{"formula": "Sc10Ga3Sb3", "sg": "#189", "xc": "DFT-r2SCAN", "net spin moment (with spin-orbit coupling) [μB per formula unit]": 1.10}
{"formula": "As2TeSe2", "sg": "#160", "xc": "r2SCAN + SOC", "remark": "The undoped crystal's own electrons and holes change the coefficient by 10 μV/K or more up to 10¹⁸ per cm³ at 600 K and up to 10¹⁹ at 900 K, and the second set's often at heavier doping and lower temperature too. Those values, of which some even have their sign reversed, hang on the gap, and on giving electrons and holes the same relaxation time. r2SCAN usually makes a gap too narrow. HSE06 gives these bands a gap of 0.69 eV", "undoped Seebeck coefficient (a, 300 K) [μV/K]": -288, "undoped Seebeck coefficient (a, 600 K) [μV/K]": -172, "undoped Seebeck coefficient (a, 900 K) [μV/K]": -124, "undoped Seebeck coefficient (c, 300 K) [μV/K]": 523, "undoped Seebeck coefficient (c, 600 K) [μV/K]": 270, "undoped Seebeck coefficient (c, 900 K) [μV/K]": 142}
{"formula": "ZrRhPtAu", "sg": "#47", "xc": "DFT-r2SCAN", "volume [Å³/atom]": 16.4}
{"formula": "CaAgSb", "sg": "#194", "xc": "r2SCAN+rVV10", "states at the Fermi level [per eV per atom]": 0.021}